First-principles data

When BaCuF<sub>5</sub> (barium copper fluoride) in #74 is calculated with r2SCAN shifted to the HSE06 gap, the lowest photon energy with direct absorption coefficient α<sub>dir</sub> ≥ 1 μm⁻¹ is 4.03 eV, the calculated absorption threshold measured from the band-gap energy is 0.55 eV, the lowest photon energy with direct absorption coefficient α<sub>dir</sub> ≥ 10 μm⁻¹ is 4.09 eV, the α<sub>direct</sub> at λ = 589 nm is 0.00 per μm and the limiting efficiency of a 0.5-micrometre-thick solar cell based on the direct absorption spectrum is 0.4 %.